Computed values

AgPd2Ca4 (space group Cm, #8)
functional: r²SCAN
energy above hull: 43 meV/atom
cohesive energy: 3.26 eV/atom
states at Fermi level: 0.38 per eV per atom
unenhanced Sommerfeld coefficient: 6.23 mJ/(mol K²)
density: 4.16 g/cm³

La4YSe7 (space group Cm)
functional: r2SCAN+rVV10
energy above hull: 24 meV/atom
cohesive energy: 5.64 eV/atom
states at Fermi level: 0.15 per eV per atom
unenhanced Sommerfeld coefficient: 4.3 mJ/(mol K²)
density: 5.72 g/cm³

Ru5WY2B2 (space group P4/mbm, #127)
functional: r²SCAN
energy above hull: 0.0 meV/atom
cohesive energy: 6.46 eV/atom
states at Fermi level: 0.52 per eV per atom
unenhanced Sommerfeld coefficient: 12.3 mJ/(mol K²)
density: 10.39 g/cm³
formation energy with spin-orbit coupling: -0.454 eV/atom

Rh3Ni3Se8 (space group R-3m, #166)
functional: r²SCAN
energy above hull: 0.0 meV/atom
cohesive energy: 4.06 eV/atom
states at Fermi level: 0.54 per eV per atom
unenhanced Sommerfeld coefficient: 17.8 mJ/(mol K²)
density: 7.18 g/cm³

MnNb2Ta (space group P4/mmm, #123)
functional: r²SCAN
energy above hull: 119 meV/atom
cohesive energy: 5.96 eV/atom
states at Fermi level: 1.06 per eV per atom
unenhanced Sommerfeld coefficient: 10.04 mJ/(mol K²)
density: 10.42 g/cm³
formation energy with spin-orbit coupling: 0.051 eV/atom

AgBa2Ge3 (space group Fddd, #70)
functional: r²SCAN
energy above hull: 0.0 meV/atom
cohesive energy: 3.72 eV/atom
states at Fermi level: 0.06 per eV per atom
unenhanced Sommerfeld coefficient: 0.84 mJ/(mol K²)
density: 5.92 g/cm³

Sr2TiPt4Sn3 (space group P-4m2)
functional: r²SCAN
energy above hull: 81 meV/atom
cohesive energy: 4.92 eV/atom
states at Fermi level: 0.46 per eV per atom
unenhanced Sommerfeld coefficient: 10.8 mJ/(mol K²)
density: 10 g/cm³
formation energy with spin-orbit coupling: -0.822 eV/atom

Al4GaPt3Sr2 (space group P-4m2, #115)
functional: r²SCAN
energy above hull: 59 meV/atom
cohesive energy: 4.69 eV/atom
states at Fermi level: 0.48 per eV per atom
unenhanced Sommerfeld coefficient: 11.3 mJ/(mol K²)
density: 7.80 g/cm³
formation energy with spin-orbit coupling: -0.888 eV/atom

Bi2InMg (space group P4/mmm, #123)
functional: r2SCAN+rVV10
energy above hull: 123 meV/atom
cohesive energy: 2.41 eV/atom
states at Fermi level: 0.46 per eV per atom
unenhanced Sommerfeld coefficient: 4.32 mJ/(mol K²)
density: 8.31 g/cm³
formation energy with spin-orbit coupling: -0.013 eV/atom

ZnNi2Sc8 (space group C2/m, #12)
functional: r²SCAN
energy above hull: 87 meV/atom
cohesive energy: 4.10 eV/atom
states at Fermi level: 0.84 per eV per atom
unenhanced Sommerfeld coefficient: 21.7 mJ/(mol K²)
density: 3.93 g/cm³

Sr2NiSb2 (space group C2/m)
functional: r2SCAN+rVV10
energy above hull: 76 meV/atom
cohesive energy: 3.75 eV/atom
states at Fermi level: 0.49 per eV per atom
unenhanced Sommerfeld coefficient: 5.75 mJ/(mol K²)
density: 5.51 g/cm³
formation energy with spin-orbit coupling: -0.871 eV/atom

Hg2Er (space group P6/mmm, #191)
functional: r²SCAN
energy above hull: 20 meV/atom
states at Fermi level: 0.49 per eV per atom
unenhanced Sommerfeld coefficient: 3.48 mJ/(mol K²)
density: 13.58 g/cm³
net moment without 4f moments: 0.20 μB per formula unit
formation energy with spin-orbit coupling: -0.490 eV/atom

IrHf6Sb2 (space group P-62m, #189)
functional: r²SCAN
energy above hull: 0.0 meV/atom
cohesive energy: 6.27 eV/atom
states at Fermi level: 0.50 per eV per atom
unenhanced Sommerfeld coefficient: 10.53 mJ/(mol K²)
density: 13.19 g/cm³
formation energy with spin-orbit coupling: -0.674 eV/atom

Sr4Ba2Sb3F2 (space group I4/mmm, #139)
functional: r2SCAN+rVV10
energy above hull: 47 meV/atom
cohesive energy: 4.06 eV/atom
states at Fermi level: 0.58 per eV per atom
unenhanced Sommerfeld coefficient: 15.1 mJ/(mol K²)
density: 4.89 g/cm³
formation energy with spin-orbit coupling: -2.022 eV/atom

Ti3Rh4In (space group R-3m)
functional: r²SCAN
energy above hull: 3 meV/atom
cohesive energy: 5.57 eV/atom
states at Fermi level: 0.64 per eV per atom
unenhanced Sommerfeld coefficient: 12.16 mJ/(mol K²)
density: 9.04 g/cm³

SrAg2SnSi (space group I4mm)
functional: r²SCAN
energy above hull: 26 meV/atom
cohesive energy: 3.42 eV/atom
states at Fermi level: 0.30 per eV per atom
unenhanced Sommerfeld coefficient: 3.50 mJ/(mol K²)
density: 6.56 g/cm³
formation energy with spin-orbit coupling: -0.325 eV/atom

BiSr2PoO6 (space group P21/c, #14)
functional: r²SCAN
energy above hull: 22 meV/atom
cohesive energy: 4.47 eV/atom
states at Fermi level: 0.15 per eV per atom
unenhanced Sommerfeld coefficient: 3.6 mJ/(mol K²)
density: 7.29 g/cm³
formation energy with spin-orbit coupling: -1.843 eV/atom

RhLa6Se3S2 (space group C2/m, #12)
functional: r2SCAN+rVV10
energy above hull: 24 meV/atom
cohesive energy: 5.85 eV/atom
states at Fermi level: 0.55 per eV per atom
unenhanced Sommerfeld coefficient: 15.5 mJ/(mol K²)
density: 6.34 g/cm³

Ru2PdGa3 (space group Cmmm)
functional: r²SCAN
energy above hull: 0.0 meV/atom
cohesive energy: 4.70 eV/atom
states at Fermi level: 0.20 per eV per atom
unenhanced Sommerfeld coefficient: 2.88 mJ/(mol K²)
density: 10.45 g/cm³

GaTaAs (space group P4/nmm, #129)
functional: r²SCAN
energy above hull: 82 meV/atom
cohesive energy: 4.95 eV/atom
states at Fermi level: 0.36 per eV per atom
unenhanced Sommerfeld coefficient: 2.58 mJ/(mol K²)
density: 10.69 g/cm³
formation energy with spin-orbit coupling: -0.390 eV/atom

Al4Nb3Ti (space group Pmn21, #31)
functional: r²SCAN
energy above hull: 102 meV/atom
cohesive energy: 5.11 eV/atom
states at Fermi level: 0.62 per eV per atom
unenhanced Sommerfeld coefficient: 11.60 mJ/(mol K²)
density: 5.44 g/cm³

NbC (space group P63/mmc, #194)
functional: r²SCAN
energy above hull: 24 meV/atom
cohesive energy: 7.64 eV/atom
states at Fermi level: 0.37 per eV per atom
unenhanced Sommerfeld coefficient: 1.74 mJ/(mol K²)
density: 7.75 g/cm³
expt.: NbC (Fm-3m): cohesive energy = 384 kcal/mol, Sommerfeld coefficient = 2.84 mJ/(mol K²) (nearly stoichiometric, composition closest to 1:1); NbC (face-centred cubic, Fm-3m): density = 7.85 g/cm³ (theoretical density)

PtPdFe4 (space group F-43m, #216)
functional: r²SCAN
energy above hull: 86 meV/atom
cohesive energy: 4.84 eV/atom
states at Fermi level: 0.47 per eV per atom
unenhanced Sommerfeld coefficient: 6.66 mJ/(mol K²)
density: 11.18 g/cm³
formation energy with spin-orbit coupling: -0.092 eV/atom

Ti2Sr2O5 (space group P4/mmm, #123)
functional: r²SCAN
energy above hull: 61 meV/atom
cohesive energy: 6.20 eV/atom
states at Fermi level: 0.19 per eV per atom
unenhanced Sommerfeld coefficient: 4.14 mJ/(mol K²)
density: 4.97 g/cm³

Au2Mg3Ca (space group Pmc21, #26)
functional: r²SCAN
energy above hull: 16 meV/atom
cohesive energy: 2.93 eV/atom
states at Fermi level: 0.40 per eV per atom
unenhanced Sommerfeld coefficient: 5.70 mJ/(mol K²)
density: 6.49 g/cm³
formation energy with spin-orbit coupling: -0.598 eV/atom

Sn2SrBa (space group Amm2, #38)
functional: r²SCAN
energy above hull: 9 meV/atom
cohesive energy: 3.40 eV/atom
states at Fermi level: 0.30 per eV per atom
unenhanced Sommerfeld coefficient: 2.80 mJ/(mol K²)
density: 5.12 g/cm³
formation energy with spin-orbit coupling: -0.814 eV/atom

Mn2CuO6 (space group P-31m, #162)
functional: r2SCAN+U
energy above hull: 123 meV/atom
states at Fermi level: 0.57 per eV per atom
unenhanced Sommerfeld coefficient: 12.06 mJ/(mol K²)
density: 5.31 g/cm³

FeMg2Y2 (space group I4/mmm, #139)
functional: r²SCAN
energy above hull: 112 meV/atom
cohesive energy: 3.24 eV/atom
states at Fermi level: 0.69 per eV per atom
unenhanced Sommerfeld coefficient: 8.15 mJ/(mol K²)
density: 3.88 g/cm³

Pd3La2Si (space group Pmm2, #25)
functional: r²SCAN
energy above hull: 41 meV/atom
cohesive energy: 5.03 eV/atom
states at Fermi level: 0.53 per eV per atom
unenhanced Sommerfeld coefficient: 7.50 mJ/(mol K²)
density: 7.76 g/cm³

AlAg2 (space group P21/m, #11)
functional: r²SCAN
energy above hull: 11 meV/atom
cohesive energy: 3.16 eV/atom
states at Fermi level: 0.25 per eV per atom
unenhanced Sommerfeld coefficient: 1.77 mJ/(mol K²)
density: 8.11 g/cm³
expt.: AlAg2 (Mg type (hP2), P63/mmc): density = 8.12 g/cm³

LaIr2AlB (space group Cmcm)
functional: r²SCAN
energy above hull: 80 meV/atom
cohesive energy: 6.42 eV/atom
states at Fermi level: 0.51 per eV per atom
unenhanced Sommerfeld coefficient: 6.00 mJ/(mol K²)
density: 10.77 g/cm³
formation energy with spin-orbit coupling: -0.824 eV/atom

Ni2B (space group I4/mcm, #140)
functional: r²SCAN
energy above hull: 0.0 meV/atom
cohesive energy: 5.45 eV/atom
states at Fermi level: 0.57 per eV per atom
unenhanced Sommerfeld coefficient: 4.05 mJ/(mol K²)
density: 8.32 g/cm³
expt.: density = 8.03 g/cm³ (X-ray)